Q: What does MACE-MPA-0 (machine-learned potential) give for Pb<sub>4</sub>Zn<sub>4</sub>S<sub>3</sub>Te<sub>5</sub> [P3m1, No. 156]?
A: The unit-cell volume is 532.8 Å³ and the number of formula units Z is 1.

Q: What does DFT-HSE06 give for Zr<sub>3</sub>TaV<sub>8</sub> [R3m, No. 160]?
A: The unit cell volume (hexagonal axes, Z = 3) is 571.1 Å³.

Task: estimate the DFT-HSE06 result for SrCuSF [P4/nmm, No. 129].
Answer: unit-cell volume 136.1 Å³ and number of formula units Z 2

Task: estimate the TM result for ScHf2Zr2 [C2/m].
Answer: conventional cell volume (10 atoms) 225.5 Å³ and volume per atom 22.55 Å³